Simulation summary

Formula, Space group, Theory, Density of states at the Fermi level [per eV per atom]
MoIr5Ga4, P4/mmm, r²SCAN, 0.33